Simulation summary

Pd4In2SnSb (Pm); DFT (r2SCAN); mean distance from the Pd site to its 9 nearest neighbours: 2.873 Å